Simulation summary

Calculations on ordered HgSe0.5Te0.5 (P3m1) with PBEsol yield an enthalpy of formation of -0.2 eV atom⁻¹.